FePtNi2 (space group I-4m2, No. 119) by PBEsol+DMFT => largest local d moment surviving at long times in the paramagnet 2.550 μB, maximum instantaneous local moment of a d shell 2.783 μB
Bi2N2Se3 (space group P-1, No. 2) by r2SCAN+rVV10 => energy above the convex hull 103 meV/atom, atomization energy per atom 3.48 eV per atom, mass density 5.80 g/cm³, formation energy per atom including spin-orbit coupling -0.153 eV per atom
La3Zn2In4 (space group C2/m, No. 12) by DFT (r2SCAN) => bulk modulus 58 GPa
CaGeTe2 (space group P4/mmm, No. 123) by DFT-LDA => calculated lowest direct bandgap 0.700 eV
BaAg2SiTe2S2 (space group C2, No. 5) by r2SCAN+rVV10 => energy above the convex hull 88 meV/atom, atomization energy per atom 3.87 eV per atom, mass density 5.35 g/cm³, formation energy per atom including spin-orbit coupling -0.801 eV per atom
AgHg2BS4 (space group Pmn21, No. 31), F on the S site, 4b position, fractional coordinates 0.21, 0.68, 0.58, optimal growth conditions for forming the defect by r2SCAN with HSE06 band edges => ΔEf(q = +1) with the Fermi energy at the VBM -0.30 eV, ΔEf(q = -1) with the Fermi energy at the VBM 1.95 eV, ΔEf(q = -2) with the Fermi energy at the VBM 4.20 eV
GeAs2Te4 (space group R-3m, No. 166), mobile holes (h⁺) by r2SCAN + SOC (remark: The undoped crystal's own electrons and holes change the coefficient by 10 μV/K or more up to 10¹⁸ per cm³ at 300 K, up to 10¹⁹ at 600 K and up to 10²⁰ at 900 K, and the second set's often at heavier doping and lower temperature too. Those values, of which some even have their sign reversed, hang on the gap, and on giving electrons and holes the same relaxation time. r2SCAN usually makes a gap too narrow. HSE06 gives these bands a gap of 0.31 eV) => Seebeck coefficient α for a doping density of 1e+20/cm³ at 900 K 154 μV K⁻¹, Seebeck coefficient α for a doping density of 1e+21/cm³ at 900 K 106 μV K⁻¹
ferric titanate (Fe2TiO5) (space group Cc, No. 9) by r2SCAN+U => shear modulus 85 GPa, Young modulus 221 GPa
YScN2 (space group P4/mmm) by DFT (r2SCAN) => energy above the convex hull 97 meV/atom, atomization energy per atom 6.40 eV per atom, mass density 5.12 g/cm³
Cs2TlUBr6 (space group Pmmn, No. 59) by r2SCAN+U => minimum U–Br interatomic distance 2.89 Å, minimum Tl–Br interatomic distance 3.24 Å, minimum Cs–Br interatomic distance 3.69 Å
PtSn2S5Se (space group P3m1) by BEEF-vdW (remark: doubtful: it relaxed to a cell whose proportions differ from the given one's by over 8%) => enthalpy of formation -0.4 eV per atom
Co3TlAl2 (space group P4/mmm, No. 123), constrained to the Co3GeAl2 lattice by hybrid DFT (HSE06) => lowest zone-centre optic mode frequency (negative when imaginary) 115.1 cm-1
Ni2P5O16 (space group P2/c, No. 13) by r2SCAN+U => magnetic moment at the Ni site 0.96 μB
MoRu3 (space group P63/mmc, No. 194) by DFT (r2SCAN) => mass density 11.86 g/cm³, formation energy ΔEcp relative to the most competing phases -20 meV/atom, atomization energy per atom 6.18 eV per atom, DOS(EF) 0.98 per eV per atom
cubic niobium nitride (100)/rhombohedral Bi2GeTe4(0001) by r2SCAN+rVV10 (remark: this method failed a lab check: work of separation) => interfacial work of separation 0.63 J m⁻²
La4NiAg3 (space group Pmm2, No. 25) by DFT (r2SCAN) => magnetic moment at the Ni site 0.05 μB